First-principles data

PBE+D3(BJ) run on S4VW in P-6m2, hexagonal finished: cell volume = 101.5 Å³, number of atoms in the cell = 6